crystal; symmetry; functional; ΔHf [eV/atom]
Rb2PaMoO6; I4/mmm, no. 139; DFT-r2SCAN; -2.70
CaScAg6; C2/m, no. 12; DFT-r2SCAN; -0.17
CaHgPH; P63mc; DFT-r2SCAN; -0.53
Mg2ZrIn4; I4/mmm, no. 139; DFT-r2SCAN; -0.27